DFT results

r2SCAN with HSE06 band edges gives hydrogen incorporated on the oxygen sublattice (HO) in bixbyite dysprosium oxide (in the growth regime where the defect forms most readily) an energy of formation for net charge +1 with the electron chemical potential at the VBM of -3.94 eV and an energy of formation for net charge -1 with the electron chemical potential at the VBM of 5.79 eV.
r2SCAN gives Li₂LuO₆Br [R3̄, no. 148] (at p = 8 GPa) an average volume per atom of 9.9 Å^3/atom.
r2SCAN+U gives a configurationally random alloy of CaRh₀.₂₅V₀.₇₅O₃ [Pnma, no. 62] a mixing energy of -18.8 meV/atom, a regular-solution interaction parameter of -0.502 eV per shared site, a spin magnetisation per atom of 0.10 μ_B/atom, a ρ of 4.65 g cm⁻³ and a volume in excess of the Vegard's law prediction of -0.2 %.
r2SCAN predicts that LaLiO₂ [R3̄m, no. 166] has a static relative permittivity of 14.3.
r2SCAN+SOC predicts that electron transport in Ag₂GeTe₃ [Cc, no. 9] (remark: The undoped crystal's own electrons and holes change the coefficient by 10 μV/K or more up to 10¹⁸ per cm³ at 300 K, up to 10¹⁹ at 600 K and up to 10²⁰ at 900 K, and the second set's often at heavier doping and lower temperature too. Those values hang on the gap, and on giving electrons and holes the same relaxation time. r2SCAN usually makes a gap too narrow. HSE06 gives these bands a gap of 0.27 eV) has a Seebeck coefficient S at T = 600 K and doping concentration 1e+18 cm⁻³ of -64 μV/K, a Seebeck coefficient S at T = 600 K and doping concentration 1e+19 cm⁻³ of -146 μV/K, a Seebeck coefficient S at T = 600 K and doping concentration 1e+20 cm⁻³ of -162 μV/K and a Seebeck coefficient S at T = 600 K and doping concentration 1e+21 cm⁻³ of -64 μV/K.
r2SCAN+rVV10 predicts that P21 HfZrO4(001) [ferroelectric hafnia (100)] on P21/m HfSe3(001) has a work of separation (WoS) of 0.378 J/m2, a shortest interatomic distance across the interface of 3.12 Å and an interface dipole Δ of 0.546 eV.
HSE06 gives Mg on Cu's site in BaCuSF [P4/nmm] (remark: further charges may be stable) a (+/-) charge transition level above the VBM of 2.64 eV and a (+/-) charge transition level below the CBM of 0.12 eV.
r2SCAN+rVV10 with HSE06 band edges predicts that Fm-3m PbSe(110) on Cmcm Ta3N5(001) has a valence band offset of PbSe with respect to Ta₃N₅ of 0.85 eV.
HSE06 predicts that MoBO₃ [C2/c, no. 15] has a calculated direct gap Eg^dir of 2.73 eV, a calculated Eg (with SOC) of 2.69 eV, a ρ of 5.90 g cm⁻³ and an E_compound − E_competing phases of 14 meV/atom.
r2SCAN predicts that YRu₄B₄(001) [I4₁/acd, no. 142] (outermost layer 2 B, subsurface 2 Ru) has an E_vac − EF of 5.02 eV.
r2SCAN predicts that AuSn₅Sb₄ [I4/mmm, no. 139] has a near-Fermi-level density of states (DOS, window half-width ≈ 0.4 eV) of 0.471 states/eV per atom.
r2SCAN with HSE06 band edges predicts that fluorine incorporated on the selenium sublattice (FSe) in Cu₂GaAlSe₄ [I4̄2m, no. 121] has a full width at half maximum of the emission band at 300 K for hole capture at charge 0 of 0.36 eV.